Formula & Symmetry & Case & Functional & Result & observed \\
\hline
Cu3Sr & R-3m & - & r2SCAN & elastic constant C11 141 GPa; elastic constant C12 57.4 GPa; elastic constant C13 20.1 GPa; elastic constant C33 100 GPa; elastic constant C44 14.4 GPa; elastic constant C14 6.8 GPa & - \\
Cu4P10Sb & R3m & - & r2SCAN & mean Bader charge on copper atoms 0.23 e; mean Bader charge on antimony atoms 0.43 e; mean Bader charge on phosphorus atoms -0.14 e & - \\
Sc3ZrCo8 & R3m & - & r2SCAN & normalized volume derivative of the magnetic moment, (V/M)(dM/dV) 1.58; bulk modulus −V(∂P/∂V) 145 GPa & - \\
CsO2Sb & C2/c & in the RbSbO2 lattice & r2SCAN & average nearest-neighbor distance 2.198 Å; avg. NN distance at the Cs site (6 neighbors) 3.024 Å & - \\
copper(I) chromite (CuCrO2) & Cmcm & under uniaxial strain of +3% in the [100] direction, other dimensions fixed & HSE06 & calculated band-gap energy 3.21 eV & unstrained CuCrO2 (R-3m): band gap = 3.2 eV \\
PtSnTe6Ti & Cm & -1.2% (010) biaxial strain & r2SCAN+rVV10 & distance from Sn to its farthest first-shell neighbor 2.946 Å; lattice strain Δd/d_0 of the (010) planes 0.544 % & - \\
Al9Pt3Sr & R32 & - & r2SCAN & N(E_F) with SOC 0.21 per eV per atom & - \\
La6S2SeTe3 & C2/m & - & r2SCAN+rVV10 & occupied Te 5p band center relative to the Fermi level -3.73 eV; electron occupation of the 4p subshell per selenium atom 4.4; occupied Se 4p band center relative to the Fermi level -4.55 eV; electron occupation of the 3p subshell per sulfur atom 4.4; occupied S 3p band center relative to the Fermi level -4.80 eV & - \\
(10-1) LaNb3O9 surface & P21/m & 2 O termination above La and O & r2SCAN & vertical relaxation of surface oxygen (negative towards the centre of the slab) -0.04 Å & - \\
Cs4CdGe2O7 & P-1 & - & r2SCAN & electron band mass 0.48 mₑ & - \\
F3N2PSr6 & C2/m & - & r2SCAN with spin–orbit coupling & valence-band spin splitting Δ_v 0.00 meV; valence-band spin-splitting constant 0.00 eV Å; energy separation of the spin-split conduction bands 0.00 meV; conduction-band spin-splitting coefficient α 0.00 eV Å & - \\
HfO8Pb5 & P2/m & light: 450, lifetime: 1, gap: HSE06, bands: semilocal & a photovoltaic cell's simulation (drift-diffusion, with HSE06's gap and AMSET on r2SCAN's bands) & PCE under a 450 nm laser 52.7 %; Voc (450 nm laser) 2.02 V; short-circuit current per unit incident power under 450 nm laser illumination 314 mA/W; fill factor under 450 nm laser illumination 83 % & - \\